Computed values

Rb2K3BaBr6 in C2/m was studied in r2SCAN+rVV10, where its quadrupole coupling size (Ba) equals 10.4 MHz and its highest NQR line (Ba) equals 5.31 MHz.
Within DFT-r2SCAN, melt-quenched amorphous PbO–TeO2 (14 mol% PbO, 86 mol% TeO2) (remark: a learned potential made the glass) is found to have a static dielectric constant of 23.417.
CuHf4S8 in F-43m was studied in r2SCAN+rVV10, for the best-conducting or the mean polarisation, where its energy of the lowest plasmon for the best-conducting or the mean polarisation equals 0.89 eV.
Within DFT-HSE06, RbYIn2F6 in R3 (pressure: 3 GPa) is found to have a lowest optical phonon at the zone centre (negative if imaginary) of 30.52 cm⁻¹.
a LaPdNiSb2(100) slab in P4/nmm (9.1 Å slab) was studied in r2SCAN+rVV10, where its work function equals 4.13 eV.
A neutral Co-on-Mo antisite (site 1 of 4) in Mo15Co in Pm-3m (32-atom cell) was studied in DFT-PBEsol, where its density of states within about 0.4 eV of the Fermi level equals 0.857 states/eV per atom, its spin polarisation near the Fermi level equals -8.11 %, its net spin moment of the cell equals 5.03 μB and its largest spin moment on one atom equals 1.305 μB.
Rb2HgF4 in I4/mmm was studied in DFT-r2SCAN, where its nearest neighbours (Hg–F) equals 2.24 Å and its nearest neighbours (Rb–F) equals 2.70 Å.
a Mn5Si(11-2) slab in C2/m was studied in DFT-r2SCAN, where its work function equals 4.54 eV.